Ti5NbN6 (space group C2/m) was studied in r2SCAN, where its per-atom electron population of the occupied Ti(3d) states equals 2.5, its DOS-weighted average of E − E_F over occupied Ti 3d states equals -4.11 eV, its per-atom electron population of the occupied Nb(4d) states equals 3.5, its DOS-weighted average of E − E_F over occupied Nb 4d states equals -4.40 eV, its per-atom electron population of the occupied N(2p) states equals 4.2 and its DOS-weighted average of E − E_F over occupied N 2p states equals -5.71 eV.

Within r2SCAN with spin–orbit coupling, tetragonal Ru2Si3 (remark: The undoped crystal's own electrons and holes change the coefficient by 10 μV/K or more up to 10¹⁸ per cm³ at 600 K and up to 10¹⁹ at 900 K, and the second set's often at heavier doping and lower temperature too. Those values hang on the gap, and on giving electrons and holes the same relaxation time. HSE06 gives these bands a gap of 0.87 eV) is found to have an intrinsic carrier density at room temperature of 9.6e+14 cm⁻³, an intrinsic carrier density at 600 K of 4.4e+17 cm⁻³ and an intrinsic carrier density at 900 K of 5.1e+18 cm⁻³.

SrSiO3 (space group P212121) was studied in rigid-ion Morse (force field), where its lowest Γ-point phonon frequency excluding acoustic modes (imaginary reported as negative) equals 33.98 cm⁻¹.

Within r2SCAN, a (001)-oriented SrIrPtSn2 surface (space group P4/nmm) (top layer Sn, then 2 Pt) is found to have an electron work function of 4.5 eV.

ScZrTi (space group P-3m1) was studied in r2SCAN, where its worst-axis resistivity scaling figure of merit ρ_0 × λ equals 41.9 ×10⁻¹⁶ Ω m² and its spin polarization P of the electric current equals 9 %.

Within r2SCAN, nitrogen at the oxygen position in FeMoO4 (space group F-43m) (substitution level 1/16) is found to have a density of states within about 0.4 eV of the Fermi energy of 0.311 states/eV per atom, a spin polarization near the Fermi level of -100 %, a net spin magnetisation per cell of 17 μB and a highest spin moment of any atom of 3.546 μB.

Within r2SCAN+rVV10 with HSE06 band edges, Co on Nb's site in Au3NbTe4 (space group P-43m) (in the growth that favours it most) is found to have a formation energy with the Fermi level at midgap of 1.60 eV.

Holes in the valence band of YN (space group P63/mmc) was studied in HSE06 with spin–orbit coupling, where its Seebeck coefficient S at T = 900 K and doping concentration 1e+18 cm⁻³ equals 584 μV K⁻¹, its Seebeck coefficient S at T = 900 K and doping concentration 1e+19 cm⁻³ equals 388 μV K⁻¹, its Seebeck coefficient S at T = 900 K and doping concentration 1e+20 cm⁻³ equals 208 μV K⁻¹ and its Seebeck coefficient S at T = 900 K and doping concentration 1e+21 cm⁻³ equals 103 μV K⁻¹.

Mn3GeCl8 (space group R-3m) was studied in r2SCAN+U+rVV10, where its E_form equals -1.4 eV atom⁻¹.

Chromium at the vanadium position in B2 VRu (substitution level 1/16) was studied in r2SCAN, where its substitutional energy equals -0.5 eV.

HfGe (space group Fm-3m) was studied in r2SCAN, where its E_form equals -0.7 eV atom⁻¹.

Within HSE06, HfTi3O8 (space group Ia-3) is found to have a calculated E_g (direct) of 4.00 eV, a calculated E_gap with SO coupling of 3.91 eV, a density of 6.30 g/cm³ and an energy above the convex hull of competing phases of 225 meV/atom.